First-principles data

Cs4CaPb3F12 [Im-3m] | HSE06 | calculated SOC-corrected band gap: 3.60 eV
La₂Mg₁₆Bi [R3m, No. 160] | r²SCAN | calculated SOC-corrected band gap: 0.00 eV
Rh₃Pt₅ [P4/mmm, No. 123] | r²SCAN | calculated SOC-corrected band gap: 0.00 eV
La₆Si₂AsTe₃ [C2/m, No. 12] | r2SCAN+rVV10 | calculated SOC-corrected band gap: 0.00 eV
Sr₂CuOsO₆ [I4/m, No. 87] | r²SCAN | calculated SOC-corrected band gap: 0.00 eV
Cs₂NaGeSb₂ [Ibam, No. 72] | HSE06 | calculated SOC-corrected band gap: 0.00 eV
LaPt₂Ga₃ [Cmcm, No. 63] | r²SCAN | calculated SOC-corrected band gap: 0.00 eV
Th2Au3Ga [Pmm2] | r²SCAN | calculated SOC-corrected band gap: 0.00 eV
Cr₂Pd₃Pt₃ [Pmmm, No. 47] | r²SCAN | calculated SOC-corrected band gap: 0.00 eV
PdAu₂Zn₅ [I4/mmm, No. 139] | r²SCAN | calculated SOC-corrected band gap: 0.00 eV
Ni₂RuPt [I4̄m2, No. 119] | r²SCAN | calculated SOC-corrected band gap: 0.00 eV
Sr3Au4Al7 [C2/m] | r²SCAN | calculated SOC-corrected band gap: 0.00 eV
TlRa2SbO6 [Fm-3m] | r²SCAN | calculated SOC-corrected band gap: 0.00 eV
LaRh6GeSb3 [P-6m2] | r²SCAN | calculated SOC-corrected band gap: 0.00 eV
Mg₅Rh₂Pt [Pbam, No. 55] | r²SCAN | calculated SOC-corrected band gap: 0.00 eV
YAuZn [P6̄2m, No. 189] | r²SCAN | calculated SOC-corrected band gap: 0.00 eV